Crystal & Symmetry & Method & Remark & Net magnetic moment [μB per atom] \\
\hline
Ba2MnScSe5 & Cmc21 & r2SCAN+rVV10 & - & 0.44 \\
Y6CoI10 & P-1 & r2SCAN+rVV10 & - & 0.06 \\
C20H20Cl4CuN14 & P-1 & r2SCAN+rVV10 & - & 0.02 \\
TiVO4 & C2221 & PBE0 & - & 0.17 \\
CaVO3 & P-1 & r2SCAN+U & the magnetic order is undecided & 0.20 \\
YbPuSi2O7 & C2 & r2SCAN+U & - & 0.00 \\
YCu2PuO2S2 & P4mm & r2SCAN & - & 0.62 \\
tetragonal CsAuCl3 perovskite & I4/mmm & r2SCAN+rVV10 & - & 0.00 \\
HgO & Pm-3m & r2SCAN & - & 0.00 \\
B2 TiCo & Pm-3m & r2SCAN+D3 & - & 0.45 \\
LiFePt6 & Fm-3m & r2SCAN & - & 0.54 \\
U2Cr30P19 & P-6 & r2SCAN & - & 0.14 \\